Simulation summary

[DFT-r2SCAN] orthorhombic cesium beryllium phosphate (CsBePO₄) in Pnma, no. 62: magnetic moment = 0.00 μB per atom
[r²SCAN+rVV10] orthorhombic CsNaPtP₂ in Cmcm, no. 63: magnetic moment = 0.00 μB per atom
[r²SCAN+rVV10] cubic ordered Mg₀.₂₅Hg₀.₇₅Se in P-43m, no. 215: magnetic moment = 0.00 μB per atom
[DFT-PBE] orthorhombic LiLaGdTe₃ in Cmcm, no. 63: magnetic moment = 0.00 μB per atom
[r²SCAN+rVV10] tetragonal BaRhH in P4/mmm, no. 123: magnetic moment = 0.00 μB per atom
[optB86b-vdW] NbTeSe4 in Cmc21: magnetic moment = 0.00 μB per atom
[r²SCAN+rVV10] rhombohedral Pb₃S₂I₂ in R-3m, no. 166: magnetic moment = 0.00 μB per atom
[DFT-r2SCAN] tetragonal U₄FeSi₃ in I4/mcm, no. 140: magnetic moment = 0.00 μB per atom
[DFT-r2SCAN] rhombohedral CsAuCd₄As₂ in R-3m, no. 166: magnetic moment = 0.00 μB per atom
[r²SCAN+rVV10] tetragonal Cs₂Tl₃Zn₂F₉ in I4/mmm, no. 139: magnetic moment = 0.00 μB per atom
[DFT-r2SCAN] orthorhombic NaLi₃Pd₂H₆ in Pmm2, no. 25: magnetic moment = 0.00 μB per atom
[DFT-PBE] cubic NbB₃C₃ in Pm-3n, no. 223: magnetic moment = 0.00 μB per atom
[r²SCAN+rVV10] Tl3PO4 in Imm2: magnetic moment = 0.00 μB per atom
[r²SCAN+rVV10] Rb6ZnTe4 in P63mc: magnetic moment = 0.00 μB per atom
[DFT-r2SCAN] monoclinic Ag₂OsTaO₆ in P2₁/c, no. 14: magnetic moment = 0.00 μB per atom
[r²SCAN+rVV10] orthorhombic K₅AuO₂I₂ in Pbam, no. 55: magnetic moment = 0.00 μB per atom
[DFT-r2SCAN] trigonal Mg₂Zr in P-3m1, no. 164: magnetic moment = 0.00 μB per atom
[DFT-r2SCAN] rhombohedral LiNiCrF₆ in R3, no. 146: magnetic moment = 0.00 μB per atom
[HSE06+D3] trigonal Mg₂Al₂Te₂Se₃ in P-3m1, no. 164: magnetic moment = 0.00 μB per atom
[DFT-r2SCAN] trigonal TlPd₂Se₃ in P-3m1, no. 164: magnetic moment = 0.00 μB per atom
[DFT-r2SCAN] orthorhombic Re₂NiIr in Cmcm, no. 63: magnetic moment = 0.00 μB per atom
[r²SCAN+rVV10] tetragonal GaZrSe in P4/nmm, no. 129: magnetic moment = 0.00 μB per atom
[r²SCAN+U] orthorhombic BFO (BiFeO₃) in Ima2, no. 46: magnetic moment = 0.00 μB per atom [expt.: BiFeO3 (perovskite): saturation moment per atom 0.01 μB (in a saturating field, 5 K, weak ferromagnetism of canted antiferromagnet, epitaxial film, SQUID magnetometry)]
[DFT-r2SCAN] Lu2IrPd in P4/mmm (remark: the magnetic order is undecided): magnetic moment = 0.00 μB per atom